[r²SCAN with spin–orbit coupling] Ge(SO3)2 (space group No. 14), free holes (remark: The holes are so heavy that they may hop rather than move in bands, which the calculation assumes): maximum S²σ/τ at 300 K = 14 ×10¹⁰ W/(m K² s), maximum S²σ/τ at 600 K = 17 ×10¹⁰ W/(m K² s), maximum S²σ/τ at 900 K = 17 ×10¹⁰ W/(m K² s)
[r²SCAN with spin–orbit coupling] AgIn3P2Se2 (space group No. 115), free holes (remark: The undoped crystal's own electrons and holes change the coefficient by 10 μV/K or more up to 10¹⁸ per cm³ at 600 K and up to 10¹⁹ at 900 K, and the second set's often at heavier doping and lower temperature too. Those values, of which some even have their sign reversed, hang on the gap, and on giving electrons and holes the same relaxation time. r2SCAN usually makes a gap too narrow. HSE06 gives these bands a gap of 0.92 eV): peak thermoelectric power factor per relaxation time at 300 K for a thermopower magnitude of 100 μV/K or more = 14 ×10¹⁰ W/(m K² s)